{"formula": "rhombohedral Ga4SnSe8", "sg": "R3m", "xc": "r2SCAN", "cell volume (hexagonal axes, Z = 3) [Å³]": 926.9, "volume per atom [Å³]": 23.77}
{"formula": "CsMgH3", "sg": "R-3m", "xc": "LDA", "cell volume (hexagonal axes, 45 atoms) [Å³]": 687.7}
{"formula": "hexagonal Ca9TeSe2C9", "sg": "P-62m", "xc": "MACE-MPA-0 (machine-learned potential)", "cell volume (21 atoms) [Å³]": 409.8, "volume per atom [Å³]": 19.51}
{"formula": "tetragonal SnYSbS4", "sg": "I-4m2", "xc": "PBE", "cell volume (14 atoms) [Å³]": 351.1}
{"formula": "tetragonal LiAgGa2S4", "sg": "I-42m", "xc": "r2SCAN", "cell volume (Z = 2) [Å³]": 329.4}
{"formula": "tetragonal ScGaY2N4", "sg": "P-42m", "xc": "PBEsol", "cell volume [Å³]": 121.4, "number of formula units Z": 1, "volume per atom [Å³]": 15.17}
{"formula": "ceria (CeO2)", "sg": "Fm-3m", "xc": "LAK", "cell volume (12 atoms) [Å³]": 165.7, "volume per atom [Å³]": 13.81}
{"formula": "rhombohedral ordered PbS0.5Te0.5", "sg": "R-3m", "xc": "r2SCAN", "cell volume (hexagonal axes, 12 atoms) [Å³]": 366.1}
{"formula": "cubic BaZrO3", "sg": "Pm-3m", "xc": "r2SCAN", "cell volume [Å³]": 74.75, "number of atoms in the cell": 5, "volume per atom [Å³]": 14.95}
{"formula": "orthorhombic ZrVMo2Si4", "sg": "Pmm2", "xc": "optB88-vdW", "cell volume [Å³]": 125.5, "number of atoms in the cell": 8}
{"formula": "tetragonal Pb8SnSiGe2", "sg": "I4/mmm", "xc": "r2SCAN", "cell volume [Å³]": 751.4, "number of formula units Z": 2}
{"formula": "tetragonal ordered Mg0.75Zn0.25O", "sg": "I4/mmm", "xc": "HSE06", "cell volume (16 atoms) [Å³]": 150.4}